First-principles data

1. Ba2TiSnO6 (P4/mmm): MACE-MPA-0 (machine-learned potential) average volume per atom 13.8 Å³/atom
2. tetragonal SCBO (I-42m): DFT (r2SCAN) 11 component of the elastic stiffness tensor in Voigt notation 242 GPa, 12 component of the elastic stiffness tensor in Voigt notation 83.5 GPa, 13 component of the elastic stiffness tensor in Voigt notation 38.2 GPa, 33 component of the elastic stiffness tensor in Voigt notation 65.9 GPa, 44 component of the elastic stiffness tensor in Voigt notation 7.4 GPa, 66 component of the elastic stiffness tensor in Voigt notation 94.5 GPa [experimental value: C11 258 GPa (tetragonal, low temperature)]
3. monoclinic Mn2GeCl6 (C2/m), constrained to the Mn2GeBr6 lattice: DFT (r2SCAN) (remark: doubtful) CBM effective mass 2.43 m0
4. orthorhombic Sc2PdSe (Cmcm): DFT (r2SCAN) V_zz(Se) 2.38 ×10²¹ V/m², EFG asymmetry (Se) 0.40
5. monoclinic RbNaSO4 (P21/m): DFT (r2SCAN) mean Rb Bader volume 24.8 Å³, mean Na Bader volume 8.7 Å³, mean S Bader volume 3.6 Å³, mean O Bader volume 16.9 Å³
6. amorphous SiO2-TiO2-Nb2O5 (31.4 mol% TiO2 and 4.7 mol% Nb2O5, balance SiO2): r2SCAN+rVV10 (remark: a learned potential made the glass) glass-limit thermal conductivity at 300 K from Cahill's formula 0.93 W/mK, κ_min (Cahill-Pohl, high-T limit) 1.0 W/mK, P-wave velocity V_P 5.13 km/s, transverse acoustic velocity 3.01 km/s
7. triclinic Ba2Se3(0 1 0) (P-1), 14.7-Å-thick slab: HISS surface electron affinity 1.53 eV
8. triclinic Ni2P2Se3S3 (P1): r2SCAN+rVV10 bulk modulus K 38 GPa
9. rhombohedral Mn2Co3GaS8 (R-3m): HISS (remark: not the ground state) average volume per atom 17.0 Å³/atom
10. amorphous As35Te53S12: r2SCAN+rVV10 (remark: a learned potential made the glass) phonon heat capacity C_v(100 K) in the harmonic approximation 0.192 kJ/(kg K), phonon heat capacity C_v(150 K) in the harmonic approximation 0.220 kJ/(kg K), phonon heat capacity C_v(200 K) in the harmonic approximation 0.234 kJ/(kg K), phonon heat capacity C_v(250 K) in the harmonic approximation 0.241 kJ/(kg K), phonon heat capacity C_v(300 K) in the harmonic approximation 0.245 kJ/(kg K), phonon heat capacity C_v(400 K) in the harmonic approximation 0.249 kJ/(kg K)
11. tetragonal BaNi4Ga2 (P42/mnm): DFT (r2SCAN) minimum Ni–Ni interatomic distance 2.44 angstrom, nearest-neighbour bond length d(Ni–Ga) 2.47 angstrom, nearest-neighbour bond length d(Ba–Ga) 2.96 angstrom
12. HfTiTe4 (P2/m), sheet, 2 layers: optB88-vdW cleavage energy 0.39 J/m^2
13. tetragonal TiGe2O6 (P42/mnm): hybrid DFT (HSE06) calculated energy gap 3.27 eV
14. WFe4Ir (F-43m): r2SCAN with spin–orbit coupling μ₀M_spin 1.42 T
15. cubic Pt3Au (Pm-3m): DFT (r2SCAN) N(E_F) including spin-orbit coupling 0.82 per eV per atom
16. orthorhombic ZnInAlF6 (Imma), free carriers (electrons): HSE06 with spin–orbit coupling (S²σ/τ)_max at T = 300 K 9.7 ×10¹⁰ W/(m K² s), (S²σ/τ)_max at T = 600 K 22 ×10¹⁰ W/(m K² s), (S²σ/τ)_max at T = 900 K 26 ×10¹⁰ W/(m K² s)